Simulation summary

KCuO2 (space group Cmcm) by the study of doping limits (r2SCAN, against HSE06's band edges) → n-type pinning energy below the CBM -1.01 eV, p-type pinning level E_pin − E_VBM 1.17 eV
Hf2Al (space group P63/mmc) by r²SCAN → Drude plasma frequency 3.86 eV, square root of the mean-square Fermi velocity 3.90 ×10⁵ m/s, interconnect figure of merit ρλ 13.2 ×10⁻¹⁶ Ω m², min. plasma freq. 3.57 eV, maximum plasma frequency 4.39 eV, ρλ along the most favorable axis 11.0 ×10⁻¹⁶ Ω m²
Fe3Pd4Au (space group Pmma) by r²SCAN → Fe 3d partial density of states at the Fermi level per eV per Fe atom 0.74, Pd 4d partial density of states at the Fermi level per eV per Pd atom 0.20, Au 5d partial density of states at the Fermi level per eV per Au atom 0.12
InSbS (space group Cm), 121Sb Mössbauer spectrum by r2SCAN+rVV10 → mean IS (vs. InSb) -1.77 mm/s
LuMnB2 (space group Pnma) by r²SCAN → incompressibility 134 GPa
Ag5GaAl6 (space group C2/m) by r²SCAN → Drude plasma frequency 6.55 eV, square root of the mean-square Fermi velocity 9.60 ×10⁵ m/s, interconnect figure of merit ρλ 11.7 ×10⁻¹⁶ Ω m², min. plasma freq. 5.59 eV, maximum plasma frequency 7.07 eV, ρλ along the most favorable axis 10.2 ×10⁻¹⁶ Ω m²
Xe (space group Fm-3m) by HSE06+BSE → lowest direct exciton binding energy 1.562 eV, energy of the first bright exciton 5.821 eV, E_onset (α = 10 μm⁻¹) 5.596 eV, reflectance at 589 nm 5.346 %, refractive index at a wavelength of 589 nm 1.601; vs observed: Xe (fcc, Fm-3m): exciton binding energy = 1.02 eV (Wannier series Rydberg from n>1 states; n=1 exciton deviates, exciton series spectra); Xe (solid, Fm-3m): refractive index = 1.49 (at 488 nm, 60 K)
Ba2ScMoO6 (space group P42/mnm) by r2SCAN+U → energy above the hull (EAH) 0.0 meV atom⁻¹, theoretical density 6.17 g/cm3